| Formula | Case | Functional | Remark | Result |
|---|---|---|---|---|
| moskvinite-(Y) (KNa₂YSi₆O₁₅) | fluorine dopant on an oxygen site, 16j, frac. coords. 0.19 0.09 0.08 | r2SCAN with HSE06 band edges | - | trap level E_t − E_v (-/+) 5.26 eV; trap depth E_c − E_t (-/+) 1.45 eV |
| 2H-aluminum nitride | nitrogen-silicon pair (Nᵢ–Si_Al) | HSE06 | the host may rearrange around Si_Al–N_i(-2) | trap level E_t − E_v (2-/0) 4.63 eV; trap depth E_c − E_t (2-/0) 0.97 eV |